DFT results

DFT-r2SCAN run on Cd3S2Se (Cmc21) finished: volume of the conventional unit cell (24 atoms) = 635.9 Å³, volume per atom = 26.50 Å³